* Ca8Mn3N8 [No. 12]: DFT-r2SCAN volume-normalized absorption cross-section of a small spherical particle in water, averaged over λ = 400–700 nm 9.3 μm² per μm³